C2H10CeCl3O3 (P-1) was studied in r2SCAN+rVV10, where its local magnetic moment on Ce equals 0.96 Bohr magnetons. magnesium hexafluorostannate (R-3) was studied in r²SCAN, where its Sn–F nearest-neighbor distance equals 1.97 Å and its Mg–F nearest-neighbor distance equals 1.98 Å.